DFT results

Formula & Space group & Method & Result \\
\hline
hexagonal Hg$_3$AsS$_4$Cl & P6$_3$mc, No. 186 & revTPSS & unit cell volume 449.5 Å³; number of formula units Z 2 \\
triclinic Hf$_2$ZrGe$_3$N$_8$ & P1, No. 1 & MACE-MPA-0 (machine-learned potential) & unit-cell volume 178.2 Å³; number of atoms in the cell 14; volume per atom 12.73 Å³ \\
trigonal Ce$_2$N$_2$Se & P$\bar{3}$m1, No. 164 & DFT (r2SCAN) & unit cell volume (5 atoms) 93.40 Å³; volume per atom 18.68 Å³ \\
Y2CoInGa & Cm & PET-OMat-S (machine-learned potential) & cell volume (Z = 4) 443.1 Å³ \\
rhombohedral BaLaPt$_2$ & R$\bar{3}$m, No. 166 & DFT (r2SCAN) & unit cell volume (hexagonal axes) 355.3 Å³; number of atoms in the cell 12; volume per atom 29.61 Å³ \\
hexagonal Zr$_3$Ti$_3$Ge$_2$P & P$\bar{6}$2m, No. 189 & DFT (r2SCAN) & unit-cell volume (Z = 1) 157.7 Å³ \\
TlInSe2 & R3m & DFT (r2SCAN) & unit-cell volume (hexagonal axes, Z = 3) 327.2 Å³ \\
monoclinic MoPt$_3$Te$_8$ & C2/m, No. 12 & r2SCAN+rVV10 & volume of the conventional unit cell 614.2 Å³; number of formula units Z 2; volume per atom 25.59 Å³ \\
monoclinic Sr$_4$Bi$_2$O & P2$_1$/m, No. 11 & r2SCAN+rVV10 & volume of the conventional unit cell 474.2 Å³; number of formula units Z 2 \\
rhombohedral PbPt$_3$O$_7$ & R$\bar{3}$, No. 148 & DFT (r2SCAN) & conventional cell volume (hexagonal axes, 66 atoms) 1005 Å³; volume per atom 15.23 Å³ \\
monoclinic SnHfSi$_2$O$_8$ & P2/m, No. 10 & DFT-PBEsol & volume of the conventional unit cell (12 atoms) 120.4 Å³; volume per atom 10.04 Å³ \\
rock-salt zirconium mononitride & Fm$\bar{3}$m, No. 225 & CHGNet 0.3.0 (machine-learned potential) & volume of the unit cell (Z = 4) 98.28 Å³ \\